Calculated properties

According to r2SCAN+D3(BJ), CdI2-type HfS2 has a unit cell volume of 67.06 Å³ and a number of formula units Z of 1. At the DFT-PBE level, orthorhombic Pb2ZrTiO6 (Pmm2) shows a conventional cell volume (10 atoms) of 144.4 Å³. According to r2SCAN+SOC, hexagonal WH (P63/mmc) has a cell volume of 35.10 Å³, a number of atoms in the cell of 4 and a volume per atom of 8.775 Å³. At the SevenNet-0+D3(BJ) (machine-learned potential) level, monoclinic SrCa4MgSe6 (C2/m) shows a unit cell volume of 603.6 Å³ and a number of formula units Z of 2. At the PET-OMat-S (machine-learned potential) level, tetragonal NaBiSe2 (P4/mmm) shows a volume of the unit cell of 105.7 Å³, a number of formula units Z of 1 and a volume per atom of 26.43 Å³. According to DFT-HSE06, cubic FeIr7 (Fm-3m) (remark: not the ground state) has a unit cell volume (32 atoms) of 445.6 Å³. At the DFT-r2SCAN level, triclinic LaB2O4Cl (P-1) shows a conventional cell volume of 216.5 Å³, a number of formula units Z of 2 and a volume per atom of 13.53 Å³. According to DFT-PBEsol, orthorhombic AsInO3 (Pnma) has a unit cell volume (20 atoms) of 249.3 Å³ and a volume per atom of 12.46 Å³. At the r2SCAN+rVV10 level, SnTaSe4 (C2/m) shows a conventional cell volume of 301.9 Å³ and a number of formula units Z of 2. At the r2SCAN+rVV10 level, C15H14ClN5O4 (C2/c) shows a unit cell volume of 1466 Å³ and a number of formula units Z of 4. According to DFT (LDA), trigonal GeSi3 (P3m1) has a conventional cell volume of 80.19 Å³ and a number of formula units Z of 1. According to r2SCAN+rVV10, rhombohedral Ba2CoGa (R3m) has a unit cell volume (hexagonal axes, Z = 3) of 414.2 Å³. At the DFT-r2SCAN level, double perovskite Cs2NaBiF6 shows a unit cell volume (Z = 4) of 768.0 Å³. According to r2SCAN+U, tetragonal Rb4Co3O8 (P-4) has a cell volume (15 atoms) of 268.2 Å³. At the DFT-PBEsol level, InAl3P3As (P3m1) shows a cell volume V of 177.6 Å³ and a number of atoms in the cell of 8. At the r2SCAN+D3(BJ) level, SiS2 (Pna21) shows a volume of the unit cell of 255.9 Å³ and a number of atoms in the cell of 12. According to DFT-r2SCAN, orthorhombic CaMg6Ga (Amm2) has a unit cell volume of 374.7 Å³ and a number of formula units Z of 2. According to MACE-MPA-0 (machine-learned potential), orthorhombic GdLaRu4Si4 (Cmmm) has a volume of the unit cell (20 atoms) of 350.6 Å³. At the DFT-r2SCAN level, tetragonal CsLi3S2 (P-4m2) shows a unit cell volume of 142.1 Å³ and a number of atoms in the cell of 6. According to rigid-ion Morse (force field), tetragonal SrTiO3 (I4/mcm) (remark: doubtful) has a volume of the unit cell of 241.4 Å³, a number of atoms in the cell of 20 and a volume per atom of 12.07 Å³. At the DFT-r2SCAN level, CoNi3 (Pmmn) shows a unit cell volume (8 atoms) of 84.56 Å³. At the DFT-r2SCAN level, tetragonal TaN (I41md) shows a cell volume (Z = 4) of 86.20 Å³. At the DFT-r2SCAN level, orthorhombic La4Cu3Si (Pmm2) shows a volume of the unit cell (Z = 1) of 203.8 Å³. According to r2SCAN+rVV10, tetragonal Ba5In4Bi5 (P4nc) has a unit-cell volume (28 atoms) of 1018 Å³. At the r2SCAN+rVV10 level, tetragonal LiLa16Cu15Sb32 (I-42m) shows a unit cell volume (128 atoms) of 3176 Å³ and a volume per atom of 24.81 Å³. According to r2SCAN+D3(BJ)-ATM, monoclinic Ca2VN3 (C2/c) has a cell volume (Z = 4) of 338.0 Å³ and a volume per atom of 14.08 Å³. According to r2SCAN+U, triclinic LaMn2AuTe2O12 (P-1) has a volume of the unit cell of 244.3 Å³, a number of atoms in the cell of 18 and a volume per atom of 13.57 Å³. At the DFT (LDA) level, Pb2HfSnO6 (P4/mmm) shows a conventional cell volume (Z = 1) of 133.8 Å³ and a volume per atom of 13.38 Å³. According to r2SCAN+U, triclinic Sr16CuNi15O48 (P-1) has a unit cell volume (80 atoms) of 958.4 Å³ and a volume per atom of 11.98 Å³. According to DFT-HSE06, monoclinic CsRbP2H4 (Pm) has a volume of the conventional unit cell of 204.1 Å³ and a number of formula units Z of 1. According to DFT (LDA), huntite-type YAl3(BO3)4 has a volume of the unit cell (hexagonal axes) of 524.4 Å³ and a number of formula units Z of 3. At the PET-MAD-S 1.6 (machine-learned potential) level, tetragonal Ba2O (P4/nmm) shows a unit cell volume (6 atoms) of 249.3 Å³ and a volume per atom of 41.55 Å³.